Calculated properties

With r2SCAN+rVV10, we obtain for the 119Sn Mössbauer resonance in SnH3SBr3 [No. 26] an isomeric shift of Sn referred to CaSnO3 or SnO2 of 4.01 mm/s, an electric quadrupole splitting at the tin nucleus of 0.23 mm/s, a principal EFG component V_zz at the Sn site of -2.81 ×10²¹ V/m² and an asymmetry parameter η of the Sn EFG tensor of 0.10. Calculations on the 119Sn Mössbauer spectrum of Sr2SnBi4 [P-4m2] with r2SCAN+rVV10 yield an isomeric shift of Sn referred to CaSnO3 or SnO2 of 2.10 mm/s, an electric quadrupole splitting at the tin nucleus of 0.10 mm/s, a principal EFG component V_zz at the Sn site of -1.26 ×10²¹ V/m² and an asymmetry parameter η of the Sn EFG tensor of 0.00. Calculations on the 119Sn Mössbauer resonance in SnSbAs [No. 44] with r2SCAN+rVV10 yield an isomeric shift of Sn referred to CaSnO3 or SnO2 of 2.47 mm/s, an electric quadrupole splitting at the tin nucleus of 0.23 mm/s, a principal EFG component V_zz at the Sn site of -2.77 ×10²¹ V/m² and an asymmetry parameter η of the Sn EFG tensor of 0.30. With r2SCAN+rVV10, we obtain for the 119Sn Mössbauer resonance in InSnBi2 [No. 123] an isomeric shift of Sn referred to CaSnO3 or SnO2 of 2.95 mm/s, an electric quadrupole splitting at the tin nucleus of 0.08 mm/s, a principal EFG component V_zz at the Sn site of -0.99 ×10²¹ V/m² and an asymmetry parameter η of the Sn EFG tensor of 0.00. With r2SCAN, we obtain for the 119Sn Mössbauer resonance in SrPt2SnSi [No. 129] an isomeric shift of Sn referred to CaSnO3 or SnO2 of 1.81 mm/s, an electric quadrupole splitting at the tin nucleus of 1.07 mm/s, a principal EFG component V_zz at the Sn site of -12.9 ×10²¹ V/m² and an asymmetry parameter η of the Sn EFG tensor of 0.00. With r2SCAN, we obtain for the 119Sn Mössbauer resonance in Pd4CuSn [No. 12] an isomeric shift of Sn referred to CaSnO3 or SnO2 of 1.42 mm/s, an electric quadrupole splitting at the tin nucleus of 0.48 mm/s, a principal EFG component V_zz at the Sn site of -5.13 ×10²¹ V/m² and an asymmetry parameter η of the Sn EFG tensor of 0.87. With r2SCAN+rVV10, we obtain for the 119Sn Mössbauer resonance in SnBi [No. 69] an isomeric shift of Sn referred to CaSnO3 or SnO2 of 2.58 mm/s, an electric quadrupole splitting at the tin nucleus of -0.51 mm/s, a principal EFG component V_zz at the Sn site of 5.69 ×10²¹ V/m² and an asymmetry parameter η of the Sn EFG tensor of 0.71. With r2SCAN, we obtain for the 119Sn Mössbauer resonance in Sc2ZnSn2 [No. 127] an isomeric shift of Sn referred to CaSnO3 or SnO2 of 1.86 mm/s, an electric quadrupole splitting at the tin nucleus of 1.43 mm/s, a principal EFG component V_zz at the Sn site of -16.9 ×10²¹ V/m² and an asymmetry parameter η of the Sn EFG tensor of 0.33. Calculations on the 119Sn Mössbauer resonance in BaRh2Sn2 [No. 70] with r2SCAN yield an isomeric shift of Sn referred to CaSnO3 or SnO2 of 1.87 mm/s, an electric quadrupole splitting at the tin nucleus of -1.95 mm/s, a principal EFG component V_zz at the Sn site of 22.8 ×10²¹ V/m² and an asymmetry parameter η of the Sn EFG tensor of 0.46. Calculations on the 119Sn Mössbauer resonance in Na15Sn4 [No. 220] with r2SCAN yield an isomeric shift of Sn referred to CaSnO3 or SnO2 of 2.03 mm/s and an electric quadrupole splitting at the tin nucleus of -0.07 mm/s. Calculations on the 119Sn Mössbauer resonance in Dy2SnS5 [No. 55] with r2SCAN yield an isomeric shift of Sn referred to CaSnO3 or SnO2 of 1.22 mm/s, an electric quadrupole splitting at the tin nucleus of -0.28 mm/s, a principal EFG component V_zz at the Sn site of 3.19 ×10²¹ V/m² and an asymmetry parameter η of the Sn EFG tensor of 0.64. With r2SCAN+rVV10, we obtain for the 119Sn Mössbauer resonance in ZrSnS3 [No. 11] an isomeric shift of Sn referred to CaSnO3 or SnO2 of 3.49 mm/s, an electric quadrupole splitting at the tin nucleus of -1.02 mm/s, a principal EFG component V_zz at the Sn site of 11.2 ×10²¹ V/m² and an asymmetry parameter η of the Sn EFG tensor of 0.80. With r2SCAN, we obtain for the 119Sn Mössbauer resonance in Ca2Ni3SnGe [No. 51] an isomeric shift of Sn referred to CaSnO3 or SnO2 of 1.59 mm/s, an electric quadrupole splitting at the tin nucleus of -1.64 mm/s, a principal EFG component V_zz at the Sn site of 17.3 ×10²¹ V/m² and an asymmetry parameter η of the Sn EFG tensor of 0.97. Calculations on the 119Sn Mössbauer resonance in Fr2SnCl4 [No. 139] with r2SCAN+rVV10 yield an isomeric shift of Sn referred to CaSnO3 or SnO2 of 4.25 mm/s, an electric quadrupole splitting at the tin nucleus of -0.01 mm/s, a principal EFG component V_zz at the Sn site of 0.124 ×10²¹ V/m² and an asymmetry parameter η of the Sn EFG tensor of 0.00. With r2SCAN, we obtain for the 119Sn Mössbauer resonance in rhombohedral K2Sn2O3 an isomeric shift of Sn referred to CaSnO3 or SnO2 of 2.10 mm/s, an electric quadrupole splitting at the tin nucleus of 1.85 mm/s, a principal EFG component V_zz at the Sn site of -22.4 ×10²¹ V/m² and an asymmetry parameter η of the Sn EFG tensor of 0.00. Calculations on the 119Sn Mössbauer resonance in MgAu3Sn [No. 59] with r2SCAN yield an isomeric shift of Sn referred to CaSnO3 or SnO2 of 2.43 mm/s, an electric quadrupole splitting at the tin nucleus of 0.51 mm/s, a principal EFG component V_zz at the Sn site of -6.07 ×10²¹ V/m² and an asymmetry parameter η of the Sn EFG tensor of 0.28. Calculations on the 119Sn Mössbauer resonance in Sn2GeF8 [No. 12] with r2SCAN+rVV10 yield an isomeric shift of Sn referred to CaSnO3 or SnO2 of 3.85 mm/s, an electric quadrupole splitting at the tin nucleus of 1.95 mm/s, a principal EFG component V_zz at the Sn site of -23.4 ×10²¹ V/m² and an asymmetry parameter η of the Sn EFG tensor of 0.20. Calculations on the 119Sn Mössbauer resonance in Nb3AuSn [No. 11] with r2SCAN yield an isomeric shift of Sn referred to CaSnO3 or SnO2 of 1.66 mm/s, an electric quadrupole splitting at the tin nucleus of 1.22 mm/s, a principal EFG component V_zz at the Sn site of -12.8 ×10²¹ V/m² and an asymmetry parameter η of the Sn EFG tensor of 0.97. With r2SCAN, we obtain for the 119Sn Mössbauer spectrum of Pt12In3Sn [P4/mmm] an isomeric shift of Sn referred to CaSnO3 or SnO2 of 1.45 mm/s and an electric quadrupole splitting at the tin nucleus of -0.02 mm/s. Calculations on the 119Sn Mössbauer resonance in Ca5Zn2Sn [No. 140] with r2SCAN yield an isomeric shift of Sn referred to CaSnO3 or SnO2 of 1.85 mm/s, an electric quadrupole splitting at the tin nucleus of -0.24 mm/s, a principal EFG component V_zz at the Sn site of 2.85 ×10²¹ V/m² and an asymmetry parameter η of the Sn EFG tensor of 0.00. Calculations on the 119Sn Mössbauer resonance in Rh2SnSi [No. 59] with r2SCAN yield an isomeric shift of Sn referred to CaSnO3 or SnO2 of 1.82 mm/s, an electric quadrupole splitting at the tin nucleus of 1.00 mm/s, a principal EFG component V_zz at the Sn site of -10.9 ×10²¹ V/m² and an asymmetry parameter η of the Sn EFG tensor of 0.82. With r2SCAN, we obtain for the 119Sn Mössbauer spectrum of Hf3Zr2Sn [Cmmm] an isomeric shift of Sn referred to CaSnO3 or SnO2 of 1.45 mm/s, an electric quadrupole splitting at the tin nucleus of -0.12 mm/s, a principal EFG component V_zz at the Sn site of 1.36 ×10²¹ V/m² and an asymmetry parameter η of the Sn EFG tensor of 0.38. With r2SCAN+rVV10, we obtain for the 119Sn Mössbauer resonance in CsSnSbS3 [No. 11] an isomeric shift of Sn referred to CaSnO3 or SnO2 of 3.42 mm/s, an electric quadrupole splitting at the tin nucleus of 1.41 mm/s, a principal EFG component V_zz at the Sn site of -17.0 ×10²¹ V/m² and an asymmetry parameter η of the Sn EFG tensor of 0.00. With r2SCAN, we obtain for the 119Sn Mössbauer resonance in Mn4SnS8 [No. 166] an isomeric shift of Sn referred to CaSnO3 or SnO2 of 2.98 mm/s, an electric quadrupole splitting at the tin nucleus of 0.36 mm/s, a principal EFG component V_zz at the Sn site of -4.39 ×10²¹ V/m² and an asymmetry parameter η of the Sn EFG tensor of 0.00. With r2SCAN, we obtain for the 119Sn Mössbauer resonance in La3In2Sn [No. 164] an isomeric shift of Sn referred to CaSnO3 or SnO2 of 2.00 mm/s, an electric quadrupole splitting at the tin nucleus of -0.73 mm/s, a principal EFG component V_zz at the Sn site of 8.77 ×10²¹ V/m² and an asymmetry parameter η of the Sn EFG tensor of 0.00. With r2SCAN+rVV10, we obtain for the 119Sn Mössbauer resonance in Sr2SnGeTe4 [No. 10] an isomeric shift of Sn referred to CaSnO3 or SnO2 of 3.83 mm/s, an electric quadrupole splitting at the tin nucleus of -0.12 mm/s, a principal EFG component V_zz at the Sn site of 1.50 ×10²¹ V/m² and an asymmetry parameter η of the Sn EFG tensor of 0.02.